First-principles data

When PdCoFe$_2$ in Fm$\bar{3}$m, cubic is calculated with r²SCAN, the conventional cell volume is 205.3 Å³ and the number of atoms in the cell is 16. When Ni$_2$LuYSb$_2$ in P$\bar{4}$m2, tetragonal is calculated with LDA, the conventional cell volume is 116.5 Å³, the number of formula units Z is 1 and the volume per atom is 19.42 Å³. We ran r2SCAN+SOC on Al$_5$Ru$_6$W in Cmmm, orthorhombic and found that its conventional cell volume is 324.9 Å³, its number of atoms in the cell is 24 and its volume per atom is 13.54 Å³. We ran r²SCAN on V$_3$C$_2$N in C2/m, monoclinic and found that its conventional cell volume (12 atoms) is 105.7 Å³. We ran PET-MAD-S 1.6 (machine-learned potential) on In3GaSe4 in I422 and found that its conventional cell volume is 434.5 Å³ and its number of formula units Z is 2. We ran PBE on Sn$_2$AgAu in P$\bar{3}$m1, trigonal and found that its conventional cell volume (4 atoms) is 95.58 Å³. We ran r²SCAN on LaCuSi in P63/mmc and found that its conventional cell volume is 129.1 Å³, its number of atoms in the cell is 6 and its volume per atom is 21.52 Å³. When TaMoS$_2$Se$_2$ in P$\bar{6}$m2, hexagonal is calculated with r2SCAN+D3(BJ), the conventional cell volume is 119.6 Å³, the number of atoms in the cell is 6 and the volume per atom is 19.93 Å³. We ran r²SCAN on ScMnMg$_3$N$_4$ in I$\bar{4}$m2, tetragonal and found that its conventional cell volume (Z = 2) is 256.9 Å³. When Ni$_2$PtCo$_5$ in I4/mmm, tetragonal is calculated with PET-OMat-S (machine-learned potential), the conventional cell volume (Z = 2) is 185.1 Å³. When InCu$_3$SrSe$_4$ in Ama2, orthorhombic is calculated with SevenNet-l3i5 (machine-learned potential), the conventional cell volume (36 atoms) is 848.8 Å³ and the volume per atom is 23.58 Å³. We ran r²SCAN on Sn$_3$Pt$_{12}$Cr in P4/mmm, tetragonal and found that its conventional cell volume is 255.2 Å³ and its number of formula units Z is 1.